Computed values

compound & symmetry & functional & result & lab value \\
\hline
C6H5BF2O2 & P21/c & r²SCAN+rVV10 & energy above the convex hull 292 meV atom⁻¹; cohesive energy E_c 5.21 eV atom⁻¹; D_calc 1.72 g/cc & - \\
barium triflate (BaC2S2O6F6) & C2/c, no. 15 & r²SCAN+rVV10 & energy above the convex hull 118 meV atom⁻¹; cohesive energy E_c 4.61 eV atom⁻¹; D_calc 3.12 g/cc & - \\
C12H12CuN2O8 & P-1, no. 2 & r²SCAN+rVV10 & energy above the convex hull 163 meV atom⁻¹; cohesive energy E_c 5.03 eV atom⁻¹; D_calc 1.96 g/cc & - \\
FrAs2 & C2/m, no. 12 & r²SCAN+rVV10 & energy above the convex hull 37 meV atom⁻¹; D_calc 5.96 g/cc; E_form (SOC) -0.452 eV atom⁻¹ & - \\
C16H8O3 & P-1, no. 2 & r²SCAN+rVV10 & energy above the convex hull 292 meV atom⁻¹; cohesive energy E_c 5.66 eV atom⁻¹; D_calc 1.49 g/cc & - \\
Ba2InSe4 & P-1, no. 2 & r²SCAN+rVV10 & energy above the convex hull 2 meV atom⁻¹; cohesive energy E_c 4.23 eV atom⁻¹; D_calc 5.30 g/cc & - \\
C10H10MnN4O10 & P21/c & r²SCAN+rVV10 & energy above the convex hull 120 meV atom⁻¹; cohesive energy E_c 5.08 eV atom⁻¹; D_calc 2.02 g/cc & - \\
C8H8CuN4NaO2Se4 & P21/c & r²SCAN+rVV10 & energy above the convex hull 222 meV atom⁻¹; cohesive energy E_c 4.53 eV atom⁻¹; D_calc 2.76 g/cc & - \\
NaGdSe2 & R-3m, no. 166 & r²SCAN+rVV10 & energy above the convex hull 0.0 meV atom⁻¹; cohesive energy E_c 4.66 eV atom⁻¹; D_calc 5.48 g/cc & - \\
Rb3Y3PuO8 & R-3m, no. 166 & r²SCAN+U & energy above the convex hull 33 meV atom⁻¹; D_calc 5.38 g/cc & - \\
Sr3SnAs4 & Pnma, no. 62 & r²SCAN+rVV10 & energy above the convex hull 83 meV atom⁻¹; cohesive energy E_c 3.68 eV atom⁻¹; D_calc 4.91 g/cc; E_form (SOC) -0.987 eV atom⁻¹ & - \\
K3CuH4 & Pmmn, no. 59 & r²SCAN & energy above the convex hull 16 meV atom⁻¹; cohesive energy E_c 2.20 eV atom⁻¹; D_calc 2.23 g/cc & - \\
K2BiHgO4 & C2 & r²SCAN & energy above the convex hull 85 meV atom⁻¹; cohesive energy E_c 3.11 eV atom⁻¹; D_calc 6.38 g/cc; E_form (SOC) -1.080 eV atom⁻¹ & - \\
barium cyanamide (BaCN2) & Pnma, no. 62 & r²SCAN & energy above the convex hull 0.0 meV atom⁻¹; cohesive energy E_c 5.75 eV atom⁻¹; D_calc 3.74 g/cc & BaCN2 (orthorhombic, Pn21a or Pnma): density = 3.11 g/cm³ (single crystal, X-ray density, X-ray diffraction) \\
KPdCl3 & C2/m, no. 12 & r²SCAN+rVV10 & energy above the convex hull 76 meV atom⁻¹; cohesive energy E_c 3.16 eV atom⁻¹; D_calc 2.91 g/cc & - \\
calcium cyanate (CaC2O2N2) & R3c, no. 161 & r²SCAN & energy above the convex hull 6 meV atom⁻¹; cohesive energy E_c 6.00 eV atom⁻¹; D_calc 2.68 g/cc & - \\